crystal & space group & method & result \\
\hline
TaP₂ & P1̄, no. 2 & HISS & unit cell volume 93.56 Å³; number of formula units Z 2 \\
Cd₃ZnSe₄ & I4̄2m, no. 121 & Stillinger-Weber (force field) & unit cell volume 422.2 Å³; number of formula units Z 2 \\
RuRh₃ & Pm3̄m, no. 221 & DFT-r2SCAN & unit cell volume (Z = 1) 54.83 Å³ \\
IrRh3P4S4 & R3 & DFT-PBEsol & unit cell volume (hexagonal axes, 36 atoms) 532.5 Å³; volume per atom 14.79 Å³ \\